Calculated properties

DFT-r2SCAN predicts that D022 VNi3 (I4/mmm) (remark: without LO-TO splitting) has an ω_max(Γ) of 278 1/cm.
DFT-r2SCAN predicts that In6P3AsSb2 (P3m1) (-1.5% uniaxial strain along [1-100], other dimensions held) (remark: without LO-TO splitting) has an ω_max(Γ) of 323 1/cm.
DFT-r2SCAN predicts that orthorhombic ordered MnGa0.5Al0.5 (Pmmm) (remark: without LO-TO splitting) has an ω_max(Γ) of 306 1/cm.
DFT-PBEsol predicts that RbRuF6 (R-3m) (remark: without LO-TO splitting) has an ω_max(Γ) of 640 1/cm.
PET-MAD-S 1.6 (machine-learned potential) gives In2Al3P5 (Imm2) (remark: without LO-TO splitting) an ω_max(Γ) of 438 1/cm.
r2SCAN+rVV10 predicts that rhombohedral TlSnBr3 (R3c) (remark: has imaginary modes; without LO-TO splitting) has an ω_max(Γ) of 181 1/cm.
DFT-r2SCAN predicts that monoclinic Zr4N3 (C2/m) (remark: without LO-TO splitting) has an ω_max(Γ) of 533 1/cm.
r2SCAN+U gives Sm2Mo2O7 (I41/a) (remark: without LO-TO splitting) an ω_max(Γ) of 717 1/cm.
DFT-PBEsol gives hexagonal Al4SiC4 (+3% uniaxial strain along [1-100], other dimensions held) (remark: without LO-TO splitting) an ω_max(Γ) of 883 1/cm.
DFT (LDA) predicts that tetragonal BaHgAsH (P4/nmm) (remark: without LO-TO splitting) has an ω_max(Γ) of 829 1/cm.
GFN1-xTB (tight binding) predicts that trigonal Sn4Ge7Si (P3m1) (remark: without LO-TO splitting) has an ω_max(Γ) of 292 1/cm.
DFT-r2SCAN predicts that NaBaAgGeSe4 (I-4) (remark: without LO-TO splitting) has an ω_max(Γ) of 272 1/cm.
DFT-HSE06 gives CsSrH2F (P4/mmm) (at 0.5 GPa) (remark: without LO-TO splitting) an ω_max(Γ) of 1058 1/cm.
DFT-r2SCAN gives tetragonal FeNi8 (I4/mmm) (remark: without LO-TO splitting) an ω_max(Γ) of 284 1/cm.
r2SCAN+rVV10 gives CsPaOS2 (P21/m) (remark: without LO-TO splitting) an ω_max(Γ) of 789 1/cm.
DFT-r2SCAN predicts that tetragonal Al4NPAs2 (P-42m) (-2% biaxial strain in the (001) plane) (remark: without LO-TO splitting) has an ω_max(Γ) of 526 1/cm.